Simulation summary

Sn3Pd4Sc2 (P-3m1, No. 164) by r2SCAN meta-GGA → absorptive part of the interband relative permittivity at 3 eV 14, absorptive part of the interband relative permittivity at 5 eV 9.5
Ca4In5Ga2 (P2/m) by r2SCAN meta-GGA → absorptive part of the interband relative permittivity at 0.5 eV 77, absorptive part of the interband relative permittivity at 0.75 eV 53, absorptive part of the interband relative permittivity at 1 eV 38, absorptive part of the interband relative permittivity at 1.25 eV 28, absorptive part of the interband relative permittivity at 1.5 eV 21, absorptive part of the interband relative permittivity at 2 eV 15
Rh8ScY3 (R3m, No. 160) by r2SCAN meta-GGA → absorptive part of the interband relative permittivity at 3 eV 12, absorptive part of the interband relative permittivity at 5 eV 7.9
Sn4AuCu3La2 (P-4m2, No. 115) by r2SCAN meta-GGA → absorptive part of the interband relative permittivity at 0.5 eV 70, absorptive part of the interband relative permittivity at 0.75 eV 32, absorptive part of the interband relative permittivity at 1 eV 21, absorptive part of the interband relative permittivity at 1.25 eV 20, absorptive part of the interband relative permittivity at 1.5 eV 18, absorptive part of the interband relative permittivity at 2 eV 20
ZnPt3 (Cmmm, No. 65) by r2SCAN meta-GGA → absorptive part of the interband relative permittivity at 3 eV 12, absorptive part of the interband relative permittivity at 5 eV 5.8
ZrRhPdAu (Pmmm) by r2SCAN meta-GGA → absorptive part of the interband relative permittivity at 0.5 eV 4.5, absorptive part of the interband relative permittivity at 0.75 eV 7.5, absorptive part of the interband relative permittivity at 1 eV 13, absorptive part of the interband relative permittivity at 1.25 eV 18, absorptive part of the interband relative permittivity at 1.5 eV 23, absorptive part of the interband relative permittivity at 2 eV 43
Cu2Pd2Sr3Ge4 (Immm, No. 71) by r2SCAN meta-GGA → absorptive part of the interband relative permittivity at 3 eV 7.2, absorptive part of the interband relative permittivity at 5 eV 6.3
Ru5Ti2SiB2 (P4/mbm, No. 127) by r2SCAN meta-GGA → absorptive part of the interband relative permittivity at 0.5 eV 46, absorptive part of the interband relative permittivity at 0.75 eV 22, absorptive part of the interband relative permittivity at 1 eV 17, absorptive part of the interband relative permittivity at 1.25 eV 13, absorptive part of the interband relative permittivity at 1.5 eV 18, absorptive part of the interband relative permittivity at 2 eV 28
MnSc2Ge2 (P4/mbm, No. 127) by r2SCAN meta-GGA → absorptive part of the interband relative permittivity at 0.5 eV 45, absorptive part of the interband relative permittivity at 0.75 eV 31, absorptive part of the interband relative permittivity at 1 eV 24, absorptive part of the interband relative permittivity at 1.25 eV 23, absorptive part of the interband relative permittivity at 1.5 eV 16, absorptive part of the interband relative permittivity at 2 eV 12
Co4TaMg (F-43m, No. 216) by r2SCAN meta-GGA → absorptive part of the interband relative permittivity at 3 eV 23, absorptive part of the interband relative permittivity at 5 eV 9.1
Y4Pt3Si (Pmm2) by r2SCAN meta-GGA → absorptive part of the interband relative permittivity at 0.5 eV 47, absorptive part of the interband relative permittivity at 0.75 eV 37, absorptive part of the interband relative permittivity at 1 eV 30, absorptive part of the interband relative permittivity at 1.25 eV 24, absorptive part of the interband relative permittivity at 1.5 eV 23, absorptive part of the interband relative permittivity at 2 eV 17
TaTeS (P2_1/m, No. 11) by r2SCAN+rVV10 → absorptive part of the interband relative permittivity at 3 eV 6.8, absorptive part of the interband relative permittivity at 5 eV 8.3
In3Mg (P4/mmm, No. 123) by r2SCAN meta-GGA → absorptive part of the interband relative permittivity at 3 eV 4.5, absorptive part of the interband relative permittivity at 5 eV 0.89
Ni9Sc5Si7 (P-6, No. 174) by r2SCAN meta-GGA → absorptive part of the interband relative permittivity at 0.5 eV 26, absorptive part of the interband relative permittivity at 0.75 eV 33, absorptive part of the interband relative permittivity at 1 eV 44, absorptive part of the interband relative permittivity at 1.25 eV 41, absorptive part of the interband relative permittivity at 1.5 eV 32, absorptive part of the interband relative permittivity at 2 eV 20
ZnCa2Ge3 (Pmm2, No. 25) by r2SCAN meta-GGA → absorptive part of the interband relative permittivity at 3 eV 13, absorptive part of the interband relative permittivity at 5 eV 7.1
NiRuIrPt (P4mm) by r2SCAN meta-GGA → absorptive part of the interband relative permittivity at 0.5 eV 167, absorptive part of the interband relative permittivity at 0.75 eV 135, absorptive part of the interband relative permittivity at 1 eV 96, absorptive part of the interband relative permittivity at 1.25 eV 72, absorptive part of the interband relative permittivity at 1.5 eV 54, absorptive part of the interband relative permittivity at 2 eV 34